Computed values

Task: estimate the MACE-MPA-0 (machine-learned potential) result for trigonal CuAsS (P-3m1, no. 164) (biaxially strained by -1.6% in the (10-10) plane).
Answer: lowest optical phonon at the zone centre (negative if imaginary) 44.58 cm⁻¹

Task: estimate the r2SCAN+rVV10 result for Na3IBr2 (Immm).
Answer: field gradient Vzz (I) -3.37 ×10²¹ V/m², field gradient's asymmetry (I) 0.61, quadrupole coupling size (I) 56.0 MHz, highest NQR line (I) 15.8 MHz, field gradient Vzz (Br) 1.02 ×10²¹ V/m² and field gradient's asymmetry (Br) 0.53

Task: estimate the r2SCAN meta-GGA result for triclinic Pd2Pt2Cu5 (P-1, no. 2).
Answer: elastic constant (C45) -6.8 GPa, elastic constant (C46) -21.2 GPa and elastic constant (C56) -3.3 GPa

Q: What does r2SCAN+U give for monoclinic CoP2O6 (C2/c, no. 15) (absolute temperature 600 K)?
A: The frequency below which heat is carried (90%) is 563 cm-1.

Q: What does r2SCAN+rVV10 give for monoclinic Cs2GeSe2S (C2/m, no. 12)?
A: The elastic constant (C46) is -0.2 GPa.

Q: What does r2SCAN with HSE06 band edges give for F on S's site in Mg2SnS4 (Pnma) (site 8d at 0.17 0.5 0.24) (remark: further charges may be stable)?
A: The zero phonon line (hole capture at charge -1) is 1.85 eV, the relaxation energy (hole capture at charge -1) is 0.71 eV, the mean phonon energy (hole capture at charge -1) is 29 meV, the lower bound on the Huang Rhys factor (hole capture at charge -1) is 24.8, the classical barrier to nonradiative capture (hole capture at charge -1) is 0.45 eV and the emission peak if radiative (hole capture at charge -1) is 1.14 eV.

Q: What does r2SCAN+rVV10 with HSE06 band edges give for a N_O center in tetragonal K4Ru2OCl10 (I4/mmm, no. 139) (μ_i fixed by the host's decomposition phases)?
A: The formation energy with Fermi level at valence band top (charge -1) is 2.19 eV.

Q: What does r2SCAN+rVV10 shifted to the HSE06 gap give for triclinic C15H13N3 (P-1, no. 2)?
A: The refractive index at long wavelengths is 1.86, the electronic permittivity is 3.46, the refractive index at 589 nm is 1.94, the birefringence at long wavelengths is 0.427, the birefringence at 589 nm is 0.534 and the Abbe number is 13.

Task: estimate the r2SCAN+rVV10 result for the I4/mmm Ba2ZrS4 (001)/Fd-3m C (110) interface, fit 2.
Answer: shortest distance across 1.87 Å

Q: What does r2SCAN+rVV10 with HSE06 band edges give for a S_P center in monoclinic Sr3ScP3 (P21/c, no. 14) (Wyckoff site 4e at 0.38, 0.08, 0.66, growth conditions giving the lowest defect formation energy) (remark: further charges may be stable)?
A: The formation energy with Fermi level at valence band top (charge +1) is -0.85 eV, the formation energy with Fermi level at valence band top (charge 0) is 1.13 eV and the formation energy with Fermi level at valence band top (charge -1) is 3.91 eV.

Task: estimate the evGW0@r2SCAN result for monoclinic Ca2HfZrO6 (C2/m, no. 12).
Answer: theoretical band gap 5.22 eV

Q: What does r2SCAN+rVV10 with HSE06 band edges give for C2/m Al2O3(100) on I-42d MgSiAs2(100)?
A: The valence offset (film less substrate) is -4.21 eV and the conduction offset (film less substrate) is 0.67 eV.

Task: estimate the r2SCAN meta-GGA result for Ni3Si on Si(001), with segregated La.
Answer: interface energy 0.22 J/m²

Task: estimate the r2SCAN meta-GGA result for orthorhombic AgTaS3 (Pnma, no. 62).
Answer: formation energy -0.78 eV/atom

Task: estimate the HSE06+BSE result for rhombohedral Cs3MoO3H3 (R3, no. 146) (uniaxial strain ∥ [1-100]: +1%).
Answer: binding energy of the lowest direct exciton 1.801 eV and energy of the lowest bright exciton 2.766 eV

Task: estimate the DFT (PBEsol) result for TiRhCoZn (F-43m) (remark: without LO-TO splitting).
Answer: highest zone-center phonon frequency 250 cm-1

Q: What does r2SCAN meta-GGA give for the Mössbauer signal from 119Sn nuclei in tetragonal Ba2Pt4SnGe3 (P-4m2, no. 115)?
A: The isomer shift against CaSnO3 or SnO2 (Sn) is 1.88 mm/s, the quadrupole splitting (Sn) is 1.11 mm/s, the field gradient Vzz (Sn) is -13.4 ×10²¹ V/m² and the field gradient's asymmetry (Sn) is 0.00.

Task: estimate the r2SCAN meta-GGA result for V2Co3Pt4 (C2/m).
Answer: magnetisation 0.40 T and spin polarisation at Fermi level -40 %

Q: What does r2SCAN meta-GGA give for tetragonal ScZrGe (P4/nmm, no. 129)?
A: The elastic constant (C11) is 135 GPa, the elastic constant (C12) is 80.0 GPa, the elastic constant (C13) is 54.2 GPa, the elastic constant (C33) is 213 GPa, the elastic constant (C44) is 60.3 GPa and the elastic constant (C66) is 44.0 GPa.

Q: What does r2SCAN meta-GGA give for tetragonal Ca2Pd3AgAs4 (P-4m2, no. 115)?
A: The absorption of a small sphere in water (400 to 700 nm) is 28 μm²/μm³ and the absorption of a small sphere in water (700 to 1350 nm) is 5.0 μm²/μm³.

Task: estimate the r2SCAN+rVV10 result for monoclinic TcI3Br (P21/m, no. 11).
Answer: hole mass (along c) 1.3 m_e, hole mass (normal to the bc plane) 1.9 m_e and hole mass (along b) 1.9 m_e

Q: What does r2SCAN meta-GGA give for orthorhombic CuAu8Sn2 (Immm, no. 71)?
A: The permittivity at 633 nm (ε1) is -16 and the permittivity at 633 nm (ε2) is 16.

Task: estimate the r2SCAN+rVV10 result for tetragonal BaAg2GaTe4 (I-42m, no. 121).
Answer: wavelength (dip in reflectance) 420 nm and reflectance (dip in reflectance) 30 %

Q: What does DFT (PBEsol) give for orthorhombic Cu2CdSiTe4 (Ama2, no. 40) (+4.5% [100]/[010] shear strain) (remark: doubtful: the gap is so narrow that the bands may be inverted)?
A: The hole mass (harmonic mean over directions) is 0.109 m_e.